With r2SCAN, we obtain for PtAgSr$_{2}$O$_{6}$ (P2$_{1}$/c, no. 14) a states at the Fermi level of 0.44 per eV per atom.

Calculations on Sc2TeSe2 (Immm) with r2SCAN's bands fitted to HSE06's (with spin-orbit coupling) yield a band gap of the bands used, in HSE06 with spin-orbit coupling of 1.27 eV.

Calculations on antimony-121 Mössbauer spectra of Cs4ZnSb2 (#166) with r2SCAN+rVV10 yield an isomer shift against InSb (Sb) of 0.64 mm/s, a quadrupole coupling (Sb) of -4.53 mm/s, a field gradient Vzz (Sb) of 10.3 ×10²¹ V/m² and a field gradient's asymmetry (Sb) of 0.00.

With r2SCAN+rVV10 with HSE06 band edges, we obtain for Rb$_{2}$O(111) [Fm-3m] on top of Sb$_{2}$Se$_{3}$(100) [Pnma] a valence offset (film less substrate) of 0.605 eV and a conduction offset (film less substrate) of 2.01 eV.

With PET-OMAD-S (machine-learned potential), we obtain for the CaSrNCl (11-20) surface (R3m, no. 160) (7.5 Å thick film) a surface energy of 0.82 J/m².

Calculations on the point defect Ge$_{i}$ in magnesium germanium nitride (MgGeN$_{2}$) (Cm, no. 8) with HSE06 (remark: further charges may be stable) yield a transition level above valence band (+1/0) of 1.69 eV and a transition level below conduction band (+1/0) of 1.07 eV.

With r2SCAN, we obtain for PdRhCoTa (Pmmm, no. 47) a log moment slope with log volume of 2.04 and a hydrostatic bulk modulus of 235 GPa.

Calculations on CuPt$_{2}$Co (R3m, no. 160) with PET-OMat-S (machine-learned potential) yield a bulk modulus of 199 GPa.

Calculations on BaK$_{3}$Cs$_{4}$Cl$_{8}$ (R-3m, no. 166) with r2SCAN+rVV10 yield a unscreened plasma energy of free electrons of 1.78 eV, a lowest plasmon of 1.12 eV, a width of clear window above plasmon of 5.22 eV, a sunlight absorbed by an opaque piece of 84 %, a daylight through a 10 nm film of 98 % and a width of hyperbolic range of 0.00 eV.

With r2SCAN+rVV10, we obtain for Mn$_{4}$HgTe$_{4}$ (P4/nmm, no. 129) a largest atomic moment of 4.18 μB, a magnetisation of 0.00 T and a lead of parallel spins over the best other order of -349 meV per magnetic atom.

With r2SCAN, we obtain for Co$_{4}$Hf$_{3}$Sc (Pmmm, no. 47) a magnetic moment of 0.39 μB per atom.

With PBEsol, we obtain for Mn$_{2}$SrF$_{6}$ (P-31m, no. 162) a lowest optical phonon at the zone centre (negative if imaginary) of 83.62 cm⁻¹.

Calculations on Cs2YbInI6 (Fm-3m) with r2SCAN+rVV10 yield a mean Bader charge (Cs) of 0.87 e, a mean Bader charge (Yb) of 1.63 e, a mean Bader charge (In) of 0.83 e and a mean Bader charge (I) of -0.70 e.

With r2SCAN, we obtain for Tm$_{4}$Na$_{5}$Si$_{4}$O$_{16}$F (I-4, no. 82) an elastic constant (C11) of 201 GPa, an elastic constant (C12) of 90.5 GPa, an elastic constant (C13) of 76.7 GPa, an elastic constant (C33) of 240 GPa, an elastic constant (C44) of 58.0 GPa and an elastic constant (C66) of 54.7 GPa.

Calculations on the NiGdP (0001) surface (P6$_{3}$/mmc, no. 194) (top layer Gd, then NiP) with r2SCAN yield a work function of 3.43 eV.

Calculations on a-Si$_{0.56}$B$_{0.29}$Al$_{0.15}$O$_{1.083}$N$_{0.464}$ with r2SCAN with HSE06's shift (remark: a learned potential made the glass) yield a theoretical Tauc gap of 5.424 eV and a refractive index at 633 nm of 1.635.

Calculations on Ag$_{3}$Na$_{4}$KF$_{12}$ (Im-3, no. 204) with r2SCAN (remark: metallic, and in good metals electrons carry most of the heat) yield a bulk over shear modulus of 2.48, a longitudinal sound speed of 4.10 km/s, a transverse sound speed of 2.10 km/s, a mean sound speed of 2.35 km/s, a Debye temperature of 291 K and a minimum lattice thermal conductivity of 0.80 W/(m K).

Calculations on Ga$_{5}$RhY$_{3}$ (P-62m, no. 189) with r2SCAN yield a bulk modulus of 94 GPa.

With r2SCAN, we obtain for La$_{5}$K$_{7}$H$_{2}$O$_{10}$ (C2/m, no. 12) a shear modulus of 33 GPa and a Young's modulus of 82 GPa.

Calculations on the As$_{Si}$-Zr$_{Si}$ associate in low quartz (silica) with r2SCAN yield a binding energy (positive if they attract) (As_Si(+1) + Zr_Si(0) → As_Si–Zr_Si(+1)) of 0.25 eV.

Calculations on Au$_{4}$LaGe (Cmcm, no. 63) with r2SCAN yield a field gradient Vzz (La) of -3.54 ×10²¹ V/m², a quadrupole coupling size (La) of 17.6 MHz, a highest NQR line (La) of 3.65 MHz, a field gradient Vzz (Ge) of 3.58 ×10²¹ V/m² and a field gradient's asymmetry (Ge) of 0.27.

Calculations on MnRbSeCl$_{6}$ (P1, no. 1) with r2SCAN+U+rVV10 yield a site moments (Mn) of 3.73 μB.

Calculations on C$_{13}$H$_{10}$BrNO$_{2}$ (P-1, no. 2) with r2SCAN+rVV10 yield an energy above hull of 299 meV/atom, a cohesive energy of 5.12 eV/atom and a density of 1.76 g/cm³.

Calculations on the point defect Fe$_{Sb}$ in BaSbO$_{2}$Cl (Cmcm, no. 63) with r2SCAN with HSE06 band edges yield an emission width at 300 K (hole capture at charge -1) of 0.68 eV.